Computed values

Ge4Ti5 (space group Pnma), T/K = 600
functional: DFT (r2SCAN)
remark: metallic, and in good metals electrons carry most of the heat; by PBEsol, their part is 6.9 W/(m K) at 300 K; the lattice part leaves out scattering by electrons, so may be too high
a-axis lattice thermal conductivity: 2.9 W/m-K
κ_ph ∥ b: 2.5 W/m-K
κ_L along c: 2.8 W/m-K